DFT results

PET-OMat-S (machine-learned potential) gives CrHfPt6 (P4/mmm) a cell volume (8 atoms) of 125.8 Å³. rVV10 predicts that CuSnO2 (copper tin oxide) (C2/m, no. 12) has a conventional cell volume of 281.5 Å³ and a number of formula units Z of 4. DFT-r2SCAN predicts that Sc4Au6CuAg (I4mm) has a unit cell volume (24 atoms) of 431.1 Å³. DFT-r2SCAN predicts that pyroxene-type BiGaO3 has a cell volume V (20 atoms) of 278.4 Å³. PET-OMat-S (machine-learned potential) gives BaNiSn2 (R-3m) a unit cell volume (hexagonal axes) of 331.3 Å³ and a number of atoms in the cell of 12. PET-OMAD-S (machine-learned potential) gives HfSi3C2Ge2 (P3m1) a unit-cell volume of 116.7 Å³ and a number of atoms in the cell of 8. DFT-HSE06 gives BaIrPtO6 (barium iridium platinum oxide) (P312, no. 149) a volume of the unit cell (Z = 1) of 136.7 Å³. PET-OMAD-S (machine-learned potential) predicts that InGaO3 (indium gallium oxide) (R3c, no. 161) has a cell volume V (hexagonal axes, Z = 6) of 331.7 Å³. DFT-r2SCAN gives Ag2BiInS4 (silver bismuth indium sulfide) (P2/m, no. 10) a unit cell volume (Z = 1) of 168.9 Å³. DFT-HSE06 predicts that La1 Na1 Pb1 Se1 Te2 (Cmcm, no. 63) has a unit cell volume of 755.3 Å³, a number of atoms in the cell of 24 and a volume per atom of 31.47 Å³. DFT-PBE gives Bi2InN3 (I4/mmm) a unit cell volume (12 atoms) of 195.9 Å³ and a volume per atom of 16.33 Å³. PET-OMAD-S (machine-learned potential) predicts that B3Al2NP4 (Cm) has a unit cell volume (Z = 2) of 305.5 Å³. DFT-r2SCAN gives HfTi3Ge2 (hafnium titanium germanide) (I4mm, no. 107) a unit cell volume (12 atoms) of 203.4 Å³. DFT-HSE06 gives beryllium diphosphide (P2_1/c, no. 14) a cell volume V (Z = 8) of 387.1 Å³. DFT-r2SCAN gives the Ta-Zn compound TaZn (P6_3/mmc, no. 194) a unit cell volume (Z = 20) of 618.8 Å³. DFT-PBEsol predicts that the Ni-Sn compound NiSn2 (Pnma, no. 62) has a unit cell volume (Z = 4) of 235.1 Å³. r2SCAN-L predicts that InGaS2 (indium gallium sulfide) (C2/c, no. 15) has a conventional cell volume of 393.2 Å³ and a number of atoms in the cell of 16. DFT-HSE06 predicts that B1 Bi1 Cu2 S4 (I-4, no. 82) has a unit cell volume (Z = 2) of 305.9 Å³ and a volume per atom of 19.12 Å³. MS1 predicts that YHfPdCu (F-43m) has a unit cell volume of 304.9 Å³, a number of atoms in the cell of 16 and a volume per atom of 19.06 Å³. DFT-r2SCAN gives the Ti-Au-Ga compound Ti6AuGa (Pm-3, no. 200) a unit cell volume (Z = 1) of 130.6 Å³. DFT-r2SCAN predicts that MgIr7 (Fm-3m) has a cell volume V of 456.0 Å³ and a number of atoms in the cell of 32. DFT-HSE06 predicts that CdHg3Te4 (cadmium mercury telluride) (I-42m, no. 121) has a unit-cell volume (16 atoms) of 565.1 Å³ and a volume per atom of 35.32 Å³. DFT-r2SCAN gives Cs1 Fe2 O8 P2 (I-42m, no. 121) a conventional cell volume (52 atoms) of 1032 Å³. DFT (LDA) predicts that Cs2AuAs (Cmcm) (remark: doubtful: it relaxed to a cell whose proportions differ from the given one's by over 8%) has a cell volume V of 510.7 Å³ and a number of formula units Z of 4.